Simulation summary

At the r2SCAN level, In<sub>6</sub>Se<sub>7</sub> in P2<sub>1</sub>/m shows a conventional cell volume (Z = 2) of 686.1 Å³ and a volume per atom of 26.39 Å³.